L12 PdCu3 by r2SCAN => minimum anti-site pair energy 0.33 eV
CuGaO2 in Pna21 by r2SCAN => minimum anti-site pair energy 0.50 eV